Calculations on GeSiC (Imm2) with PET-OMAD-S (machine-learned potential) yield a cell volume V of 169.1 Å³ and a number of atoms in the cell of 12. With r²SCAN, we obtain for CaMgSn (Pnma, #62) a cell volume V of 323.0 Å³ and a number of formula units Z of 4.